First-principles data

Compound & Symmetry & Functional & Result \\
\hline
Ba2ScTaS6 & P21/c & DFT (r2SCAN) & hole mass (at 4° from the normal to the ab plane) 1.4 m_e; hole mass (at 4° from a) 1.7 m_e; hole mass (along b) 2.1 m_e \\
Ba4ScWReO12 & No. 160 & DFT (r2SCAN) & hole mass (in the ab plane) 3.1 m_e; hole mass (along c) 19 m_e \\
Rb2NaCaBr5 & Cmc21 & r2SCAN+rVV10 & hole mass (along a) 6.3 m_e; hole mass (along c) 24 m_e \\
lithium chromium oxide Li3Cr4O8 & No. 166 & r2SCAN+U & hole mass (in the ab plane) 3.3 m_e; hole mass (along c) 5.9 m_e \\
BaRh2Ge4S6 & Pbca & DFT (r2SCAN) & hole mass (along a) 0.38 m_e; hole mass (along c) 0.55 m_e; hole mass (along b) 41 m_e \\
gadolinium lutetium sulfide GdLuS3 & No. 63 & DFT (r2SCAN) & hole mass (along c) 0.35 m_e; hole mass (along b) 1.4 m_e; hole mass (along a) 1.6 m_e \\
Ca7SCl12 & No. 148 & r2SCAN+rVV10 & hole mass (in the ab plane) 4.2 m_e; hole mass (along c) 9.6 m_e \\
Mn5OF11 & No. 1 & r2SCAN+U & hole mass (at 32° from the normal to the ac plane) 1.1 m_e; hole mass (at 14° from [1−1−1]) 3.5 m_e; hole mass (at 3° from [110]) 8.9 m_e \\